At the r2SCAN+rVV10 level, SrGeSe2 (No. 26) shows a Cv (T = 50 K) of 42.0 J/(mol K), a Cv (T = 100 K) of 74.8 J/(mol K), a Cv (T = 200 K) of 92.0 J/(mol K), a Cv (T = 298 K) of 96.0 J/(mol K), a Cv (T = 600 K) of 98.8 J/(mol K) and a Cv (T = 1000 K) of 99.6 J/(mol K). According to DFT (r2SCAN), ordered BaGe0.5Si1.5O5 (No. 4) has a Cv (T = 50 K) of 31.2 J/(mol K), a Cv (T = 100 K) of 64.8 J/(mol K), a Cv (T = 200 K) of 109.6 J/(mol K), a Cv (T = 298 K) of 136.8 J/(mol K), a Cv (T = 600 K) of 175.2 J/(mol K) and a Cv (T = 1000 K) of 189.6 J/(mol K). At the r2SCAN+rVV10 level, SiAsSe3 (No. 148) shows a Cv (T = 50 K) of 46.0 J/(mol K), a Cv (T = 100 K) of 78.0 J/(mol K), a Cv (T = 200 K) of 104.5 J/(mol K), a Cv (T = 298 K) of 114.0 J/(mol K), a Cv (T = 600 K) of 122.0 J/(mol K) and a Cv (T = 1000 K) of 123.5 J/(mol K). At the r2SCAN+U level, the calcium lanthanum iron oxide CaLa2FeO6 (No. 2) shows a Cv (T = 50 K) of 38 J/(mol K), a Cv (T = 100 K) of 89 J/(mol K), a Cv (T = 200 K) of 163 J/(mol K), a Cv (T = 298 K) of 200 J/(mol K), a Cv (T = 600 K) of 235 J/(mol K) and a Cv (T = 1000 K) of 244 J/(mol K). At the DFT (r2SCAN) level, Sr2CuGaO3S (No. 129) shows a Cv (T = 50 K) of 40.8 J/(mol K), a Cv (T = 100 K) of 95.2 J/(mol K), a Cv (T = 200 K) of 150.4 J/(mol K), a Cv (T = 298 K) of 172.8 J/(mol K), a Cv (T = 600 K) of 192.0 J/(mol K) and a Cv (T = 1000 K) of 196.8 J/(mol K). According to DFT (r2SCAN), Ca2YSbO6 (R-3) has a Cv (T = 50 K) of 29 J/(mol K), a Cv (T = 100 K) of 85 J/(mol K), a Cv (T = 200 K) of 160 J/(mol K), a Cv (T = 298 K) of 197 J/(mol K), a Cv (T = 600 K) of 233 J/(mol K) and a Cv (T = 1000 K) of 243 J/(mol K). According to DFT (r2SCAN), the titanium tantalum carbide Ti4TaC5 (No. 87) has a Cv (T = 50 K) of 11 J/(mol K), a Cv (T = 100 K) of 49 J/(mol K), a Cv (T = 200 K) of 124 J/(mol K), a Cv (T = 298 K) of 173 J/(mol K), a Cv (T = 600 K) of 225 J/(mol K) and a Cv (T = 1000 K) of 240 J/(mol K). According to DFT (r2SCAN), LaC2IO6 (C2/c) has a Cv (T = 50 K) of 43 J/(mol K), a Cv (T = 100 K) of 95 J/(mol K), a Cv (T = 200 K) of 138 J/(mol K), a Cv (T = 298 K) of 164 J/(mol K), a Cv (T = 600 K) of 209 J/(mol K) and a Cv (T = 1000 K) of 231 J/(mol K). According to r2SCAN+rVV10, ikunolite (Bi4S3) (No. 166) has a Cv (T = 50 K) of 85.4 J/(mol K), a Cv (T = 100 K) of 134.4 J/(mol K), a Cv (T = 200 K) of 161.7 J/(mol K), a Cv (T = 298 K) of 168.7 J/(mol K), a Cv (T = 600 K) of 172.9 J/(mol K) and a Cv (T = 1000 K) of 174.3 J/(mol K). At the r2SCAN+U level, Mg6CoO8 (Fm-3m) shows a Cv (T = 50 K) of 9 J/(mol K), a Cv (T = 100 K) of 60 J/(mol K), a Cv (T = 200 K) of 194 J/(mol K), a Cv (T = 298 K) of 270 J/(mol K), a Cv (T = 600 K) of 344 J/(mol K) and a Cv (T = 1000 K) of 363 J/(mol K). Experiment gives Zn2SiO4 (R-3) a heat capacity of 29.118 cal/(mol K) (willemite, 298 K). At the DFT (r2SCAN) level, zinc silicate (Zn2SiO4) (No. 148) shows a Cv (T = 50 K) of 21.0 J/(mol K), a Cv (T = 100 K) of 53.9 J/(mol K), a Cv (T = 200 K) of 96.6 J/(mol K), a Cv (T = 298 K) of 122.5 J/(mol K), a Cv (T = 600 K) of 156.1 J/(mol K) and a Cv (T = 1000 K) of 167.3 J/(mol K). According to DFT (r2SCAN), intermetallic CaIn (No. 221) has a Cv (T = 50 K) of 24.0 J/(mol K), a Cv (T = 100 K) of 39.2 J/(mol K), a Cv (T = 200 K) of 46.6 J/(mol K), a Cv (T = 298 K) of 48.4 J/(mol K), a Cv (T = 600 K) of 49.6 J/(mol K) and a Cv (T = 1000 K) of 49.8 J/(mol K). According to DFT (r2SCAN), the lanthanum indium sulfide LaIn3S6 (No. 11) has a Cv (T = 50 K) of 70 J/(mol K), a Cv (T = 100 K) of 148 J/(mol K), a Cv (T = 200 K) of 213 J/(mol K), a Cv (T = 298 K) of 231 J/(mol K), a Cv (T = 600 K) of 245 J/(mol K) and a Cv (T = 1000 K) of 248 J/(mol K). Experiment gives GdVO4 (zircon type, I41/amd) a heat capacity of 136.27 J/(mol K) (single crystal, 330 K, Nd-doped). According to DFT (r2SCAN), gadolinium vanadate (GdVO4) (No. 141) has a Cv (T = 50 K) of 19.2 J/(mol K), a Cv (T = 100 K) of 52.8 J/(mol K), a Cv (T = 200 K) of 91.8 J/(mol K), a Cv (T = 298 K) of 111.6 J/(mol K), a Cv (T = 600 K) of 136.2 J/(mol K) and a Cv (T = 1000 K) of 144.6 J/(mol K). According to r2SCAN+rVV10, Na2PbI4 (Cmmm) has a Cv (T = 50 K) of 111.3 J/(mol K), a Cv (T = 100 K) of 152.6 J/(mol K), a Cv (T = 200 K) of 168.7 J/(mol K), a Cv (T = 298 K) of 171.5 J/(mol K), a Cv (T = 600 K) of 173.6 J/(mol K) and a Cv (T = 1000 K) of 174.3 J/(mol K). At the r2SCAN+rVV10 level, In4Se3S2 (No. 12) shows a Cv (T = 50 K) of 92.7 J/(mol K), a Cv (T = 100 K) of 164.7 J/(mol K), a Cv (T = 200 K) of 206.1 J/(mol K), a Cv (T = 298 K) of 216.0 J/(mol K), a Cv (T = 600 K) of 222.3 J/(mol K) and a Cv (T = 1000 K) of 224.1 J/(mol K).